First-principles data

Task: estimate the CHGNet 0.3.0 (machine-learned potential) result for Hf2MoWO10 (space group Cm).
Answer: conventional cell volume 397.1 Å³ and number of formula units Z 2

Q: What does DFT-HSE06 give for KCo4O8 (space group P21/m)?
A: The unit cell volume (Z = 2) is 251.2 Å³.

Q: What does mBEEF give for BaNi₂Si (space group Pmmn)?
A: The volume of the conventional unit cell (8 atoms) is 157.9 Å³.

Q: What does DFT-r2SCAN give for Heusler ScCu₂Ga?
A: The unit cell volume (16 atoms) is 230.5 Å³ and the volume per atom is 14.41 Å³.

Task: estimate the PBEsol+D3 result for InGaAlAs₃ (space group P3m1).
Answer: conventional cell volume (12 atoms) 290.5 Å³ and volume per atom 24.21 Å³

Task: estimate the DFT-r2SCAN result for RbLiO₂ (space group Cmme).
Answer: volume of the unit cell 219.4 Å³ and number of formula units Z 4

Task: estimate the DFT-PBEsol result for Rb₂CaCl₄ (space group I4/mmm).
Answer: cell volume V 455.9 Å³, number of formula units Z 2 and volume per atom 32.57 Å³

Task: estimate the DFT-PBEsol result for La2Al3In (space group Pmm2).
Answer: unit-cell volume 145.8 Å³, number of formula units Z 1 and volume per atom 24.30 Å³